HgCd3S2Se2 in Pmm2, no. 25, +1.5% biaxial strain in the (100) plane, other dimensions held / PBEsol / E_strain 4.165 meV per atom / mean in-plane stress (negative in compression) 1.789 GPa
caesium auride (CsAu) in Pm-3m, no. 221, +1% biaxial strain in the (001) plane / PBEsol+D3(BJ) / calculated direct band gap 0.964 eV
YScAl2N4 in Pmm2 / HSE06 / calculated direct band gap 2.039 eV
NaCl-type scandium monosulphide, +1% biaxial strain in the (111) plane / RPBE / ρλ figure of merit for basal-plane transport 9.077 10⁻¹⁶ Ω m² / c-axis resistivity scaling figure of merit (ρ0λ) 9.132 10⁻¹⁶ Ω m² / E_strain 1.428 meV per atom / mean in-plane stress (negative in compression) 1.305 GPa
NiAs-type beryllium telluride / r2SCAN / magnetic moment per atom 0.00 Bohr magnetons per atom
OsAgO2Cl2 in Amm2, no. 38 / r2SCAN / magnetic moment per atom 0.00 Bohr magnetons per atom
LiBrO3 in P6_3, no. 173 / HSE06 / calculated smallest direct gap 6.23 eV
NbNaN2 in R-3m, no. 166 / r2SCAN / calculated smallest direct gap 1.59 eV